Calculated properties

According to PBEsol+D3(BJ), C₄H₆O₂ (Fdd2) has a unit cell volume (Z = 8) of 834.0 Å³. According to HSE06, Ca₂Se₃ (P-1) has a unit cell volume (Z = 1) of 132.7 Å³ and a volume per atom of 26.55 Å³. At the r2SCAN level, BaPtH₂ (R-3m) shows a unit cell volume (hexagonal axes, Z = 3) of 229.4 Å³. According to r2SCAN+rVV10, Li₂SrCdAs₂ (P3m1) has a unit cell volume of 126.2 Å³, a number of formula units Z of 1 and a volume per atom of 21.03 Å³. At the r2SCAN level, BaCaAl₄O₈ (Imm2) shows a unit cell volume of 367.9 Å³ and a number of formula units Z of 2. According to LDA, zircon-type lutetium arsenate has a unit cell volume of 294.7 Å³, a number of formula units Z of 4 and a volume per atom of 12.28 Å³. At the r2SCAN+U level, BiFeO₄ (I4₁md) shows a unit cell volume of 291.4 Å³ and a number of formula units Z of 4. At the PBEsol level, ordered Mg₀.₂₅Hg₀.₂₅Zn₀.₂₅Cd₀.₂₅S (Cm) shows a unit cell volume (16 atoms) of 365.6 Å³. At the r2SCAN+U level, Pb5Ti5O14 (P1) shows a unit cell volume of 336.0 Å³ and a number of atoms in the cell of 24. According to r2SCAN, Pb2TiSnO6 (P4/mmm) has a unit cell volume (Z = 1) of 128.6 Å³ and a volume per atom of 12.86 Å³. According to MACE-MPA-0 (machine-learned potential), InSn₂ (I4/mmm) has a unit cell volume of 165.6 Å³, a number of atoms in the cell of 6 and a volume per atom of 27.61 Å³. According to PBEsol, GdFeO3-type barium zirconium sulfide has a unit cell volume of 470.7 Å³ and a number of formula units Z of 4. At the PET-OMat-S (machine-learned potential) level, ZrNiCu₄ (F-43m) shows a unit cell volume of 318.7 Å³ and a number of atoms in the cell of 24. At the vdW-DF-cx level, FeCu (P4/mmm) shows a unit cell volume of 22.84 Å³ and a number of formula units Z of 1. At the PBEsol level, Sn₄AlC₂Se (P-6m2) shows a unit cell volume of 147.6 Å³ and a number of atoms in the cell of 8. At the PET-OMAD-S (machine-learned potential) level, Li₂TaVO₆ (R-3) shows a unit cell volume (hexagonal axes) of 294.3 Å³ and a number of formula units Z of 3. According to PBEsol, Sr₃Cr₂S₈ (R-3m) has a unit cell volume (hexagonal axes) of 878.7 Å³ and a number of atoms in the cell of 39. At the r2SCAN+U level, K₂Co(HPO₃)₂·2H₂O (C2/m) shows a unit cell volume of 440.8 Å³ and a number of atoms in the cell of 38. According to PET-OMAD-S (machine-learned potential), ordered PbGe₀.₅Si₃.₅ (Imm2) has a unit cell volume (20 atoms) of 472.1 Å³ and a volume per atom of 23.61 Å³. At the HSEsol level, TiMnAu₆ (C2/m) shows a unit cell volume (16 atoms) of 265.5 Å³. According to r2SCAN, MgInAlO4 (P4122) has a unit cell volume (28 atoms) of 303.5 Å³. According to HSE06, As2SiO5 (Cmc21) (remark: doubtful: this method may have relaxed the cell to another structure than the given one) has a unit cell volume of 479.3 Å³ and a number of atoms in the cell of 32. According to r2SCAN+D3(BJ), Pt₃NiTe₈ (R-3m) has a unit cell volume (hexagonal axes) of 943.3 Å³ and a number of formula units Z of 3. At the r2SCAN+rVV10 level, PtMoS₂Te₂ (P3m1) shows a unit cell volume of 129.6 Å³ and a number of atoms in the cell of 6.